Cs2Cd3Te4 in No. 72 / a fit to the RPA's screening (on r2SCAN's bands) / screening wave vector 1.13 Å⁻¹
rock-salt RbF in Fm-3m / a fit to the RPA's screening (on r2SCAN's bands) / screening wave vector 1.39 Å⁻¹
Sr2Al2SiO7 in P21 / a fit to the RPA's screening (on r2SCAN's bands) / screening wave vector 1.39 Å⁻¹
CdZn4Te5 in No. 156 / a fit to the RPA's screening (on r2SCAN's bands) / screening wave vector 1.15 Å⁻¹
Cd2GeTe4 in I-4 / a fit to the RPA's screening (on r2SCAN's bands) / screening wave vector 1.15 Å⁻¹